## K2Ba2W3O12 [P1]
LDA results
total magnetic moment: 0.00 μB/formula unit

## GdMoO4 [C2/c]
r2SCAN+U results
net magnetic moment: 0.00 μB/formula unit

## CaMnAsBi [I4/mmm]
PBE results
magnetic moment: 0.00 μB per formula unit

## Sc2IrCo [Fm-3m]
mBEEF results
remark: other calculations of this phase find no net moment
net moment: 0.50 μB per formula unit

## TlBaI3 [P4/nmm]
r2SCAN+rVV10 results
net moment: 0.00 μB/formula unit

## FeHfNS2 [I4/mmm]
r2SCAN+rVV10 results
total spin moment: 0.00 μB/formula unit

## LaZn3Al2 [Cmmm]
r2SCAN results
magnetic moment per formula unit: 0.00 μB

## Ti4MnPt5 [Pmmm]
r2SCAN results
magnetic moment: 1.3 μB/formula unit

## CaGaAsF [R-3m]
r2SCAN results
net magnetic moment per formula unit: 0.00 μB

## Pb2RuHfO6 [I4/m]
SCAN results
remark: another spin order may be lower
total magnetic moment: 2.0 μB/formula unit

## InGaCuO4 [R3m]
HSE03 results
net moment: 1.00 μB/formula unit

## TiFe3Al2 [P4/mmm]
PBEsol+SOC results
remark: another spin order may be lower
total magnetic moment: 1.30 μB per formula unit